r2SCAN+rVV10 shifted to the HSE06 gap gives Ba7Sb4O (space group C2/m) a theoretical absorption onset relative to the band gap of 0.17 eV, an E_onset (direct absorption, α = 10/μm) of 1.82 eV, a direct absorption coefficient at 589 nm of 8.8 per μm and a theoretical maximum power conversion efficiency of a 0.5 μm thick solar cell from direct absorption of 25.1 %. r2SCAN+rVV10 shifted to the HSE06 gap predicts that Cs2FeMoS4 (space group Fddd) has a theoretical absorption onset relative to the band gap of 0.02 eV, an E_onset (direct absorption, α = 10/μm) of 1.91 eV, a direct absorption coefficient at 589 nm of 5.1 per μm and a theoretical maximum power conversion efficiency of a 0.5 μm thick solar cell from direct absorption of 30.1 %.